Computed values

[PBE] SnPbO2S in I4mm, #107: unit cell volume (10 atoms) = 180.7 Å³
[HISS] wurtzite ZnSe in P63mc: unit cell volume (Z = 2) = 90.91 Å³, volume per atom = 22.73 Å³
[r²SCANh] Pb3ZnSe2Te2 in Pmm2: unit cell volume (Z = 1) = 248.9 Å³, volume per atom = 31.11 Å³
[HSE06] Ga2Na2Se3Te in C2, #5: unit cell volume = 455.4 Å³, number of formula units Z = 2, volume per atom = 28.46 Å³
[PBEsol] RuBiPb in Fdd2: unit cell volume = 1141 Å³, number of formula units Z = 16, volume per atom = 23.78 Å³
[rev-vdW-DF2] KCu2Se2 in I4/mmm: unit cell volume = 212.1 Å³, number of formula units Z = 2
[r2SCAN] Rh2CaSi in Pnma, #62: unit cell volume = 265.0 Å³, number of atoms in the cell = 16
[PBEsol] HgSrF3 in R3c, #161: unit cell volume (hexagonal axes) = 563.1 Å³, number of atoms in the cell = 30